Simulation summary

Compound	Symmetry	Case	Theory	Remark	ΔH_f [eV per atom]	measured
InF₃	R3̄c	-	revTPSS	-	-2.5	formation enthalpy -1189 kJ/mol
ordered MgSnSe₁.₅Te₀.₅	Cm	-	WC	doubtful: it includes the strain energy of another functional's geometry	-0.7	-
La₃ZnN	R3̄c	-	r2SCAN+rVV10	-	-0.8	-
Hf₃FeIr₂	P4/mmm	-	PET-OMat-S (machine-learned potential)	-	-0.7	-
HfCuIn	P6₃mc	-	r2SCAN meta-GGA	-	-0.2	-
Hg₂GeTe₄	I4̄	-	DFT-LDA	doubtful: it includes the strain energy of another functional's geometry	-0.1	-
LaBN₂	P1̄	-	r2SCAN+rVV10	-	-1.6	-
murdochite-type Mg₆MnO₈	-	-	HSE06 hybrid DFT	doubtful: it includes the strain energy of another functional's geometry	-2.7	-
Mn₄Zn₃GaPb₄	Amm2	-	HSE06 hybrid DFT	not the ground state	0.0	-
C₂₁H₁₄N₂O	P2₁	-	r2SCAN+rVV10	-	0.0	-
BaMnAsF	P4/nmm	-	r2SCAN meta-GGA	-	-2.2	-
Sr₂SeBr₂	R3̄m	2D sheet, 1 layer	vdW-DF-C09	-	-2.4	-